Calculated properties

Q: What does r²SCAN give for rhombohedral ZrAg2TeO6 (R-3, no. 148)?
A: The 50 K vibrational entropy is 23 J/(mol K), the 100 K vibrational entropy is 74 J/(mol K), the 200 K vibrational entropy is 167 J/(mol K), the 298 K vibrational entropy is 240 J/(mol K), the 600 K vibrational entropy is 394 J/(mol K) and the 1000 K vibrational entropy is 516 J/(mol K).

Q: What does r2SCAN+rVV10 give for orthorhombic ZnBa2S3 (Pnma, no. 62)?
A: The 50 K vibrational entropy is 25.8 J/(mol K), the 100 K vibrational entropy is 77.4 J/(mol K), the 200 K vibrational entropy is 158.4 J/(mol K), the 298 K vibrational entropy is 213.0 J/(mol K), the 600 K vibrational entropy is 314.4 J/(mol K) and the 1000 K vibrational entropy is 390.0 J/(mol K).

Q: What does r²SCAN give for trigonal Cr2N (P-31m, no. 162)?
A: The 50 K vibrational entropy is 1.5 J/(mol K), the 100 K vibrational entropy is 10.5 J/(mol K), the 200 K vibrational entropy is 34.5 J/(mol K), the 298 K vibrational entropy is 55.8 J/(mol K), the 600 K vibrational entropy is 101.4 J/(mol K) and the 1000 K vibrational entropy is 138.3 J/(mol K).
Experimentally, it has a standard entropy of 64 J/(mol K) (298.15 K).

Q: What does r2SCAN+U give for monoclinic Ta2Mn2O7 (C2/m, no. 12)?
A: The 50 K vibrational entropy is 25 J/(mol K), the 100 K vibrational entropy is 77 J/(mol K), the 200 K vibrational entropy is 176 J/(mol K), the 298 K vibrational entropy is 254 J/(mol K), the 600 K vibrational entropy is 419 J/(mol K) and the 1000 K vibrational entropy is 553 J/(mol K).

Task: estimate the r²SCAN result for cubic Ru6Ca4O19 (I23, no. 197).
Answer: 50 K vibrational entropy 35 J/(mol K), 100 K vibrational entropy 133 J/(mol K), 200 K vibrational entropy 360 J/(mol K), 298 K vibrational entropy 557 J/(mol K), 600 K vibrational entropy 992 J/(mol K) and 1000 K vibrational entropy 1343 J/(mol K)

Task: estimate the r2SCAN+rVV10 result for monoclinic Cd2ZrF8·6H2O (C2/c, no. 15).
Answer: 50 K vibrational entropy 44 J/(mol K), 100 K vibrational entropy 133 J/(mol K), 200 K vibrational entropy 313 J/(mol K), 298 K vibrational entropy 467 J/(mol K), 600 K vibrational entropy 806 J/(mol K) and 1000 K vibrational entropy 1099 J/(mol K)

Task: estimate the r2SCAN+U result for Mg2FeNbO6 (R3).
Answer: 50 K vibrational entropy 4 J/(mol K), 100 K vibrational entropy 27 J/(mol K), 200 K vibrational entropy 96 J/(mol K), 298 K vibrational entropy 162 J/(mol K), 600 K vibrational entropy 310 J/(mol K) and 1000 K vibrational entropy 431 J/(mol K)

Q: What does r²SCAN give for cubic ordered Sr0.25Ca0.75F2 (Pm-3m, no. 221)?
A: The 50 K vibrational entropy is 3.0 J/(mol K), the 100 K vibrational entropy is 15.9 J/(mol K), the 200 K vibrational entropy is 47.1 J/(mol K), the 298 K vibrational entropy is 72.0 J/(mol K), the 600 K vibrational entropy is 120.9 J/(mol K) and the 1000 K vibrational entropy is 158.4 J/(mol K).

Task: estimate the r2SCAN+U result for alpha-CoNaO2.
Answer: 50 K vibrational entropy 1.2 J/(mol K), 100 K vibrational entropy 8.0 J/(mol K), 200 K vibrational entropy 32.8 J/(mol K), 298 K vibrational entropy 58.0 J/(mol K), 600 K vibrational entropy 116.4 J/(mol K) and 1000 K vibrational entropy 164.4 J/(mol K)

Q: What does r²SCAN give for Y5Pt2O12 (C2/m)?
A: The 50 K vibrational entropy is 19 J/(mol K), the 100 K vibrational entropy is 82 J/(mol K), the 200 K vibrational entropy is 234 J/(mol K), the 298 K vibrational entropy is 367 J/(mol K), the 600 K vibrational entropy is 656 J/(mol K) and the 1000 K vibrational entropy is 887 J/(mol K).

Q: What does r²SCAN give for cubic Cr4GaAgSe8 (F-43m, no. 216)?
A: The 50 K vibrational entropy is 46 J/(mol K), the 100 K vibrational entropy is 151 J/(mol K), the 200 K vibrational entropy is 335 J/(mol K), the 298 K vibrational entropy is 461 J/(mol K), the 600 K vibrational entropy is 696 J/(mol K) and the 1000 K vibrational entropy is 872 J/(mol K).

Task: estimate the r²SCAN result for Pr2Cu2O5 (Pbam).
Answer: 50 K vibrational entropy 15.3 J/(mol K), 100 K vibrational entropy 56.7 J/(mol K), 200 K vibrational entropy 143.1 J/(mol K), 298 K vibrational entropy 212.4 J/(mol K), 600 K vibrational entropy 353.7 J/(mol K) and 1000 K vibrational entropy 465.3 J/(mol K)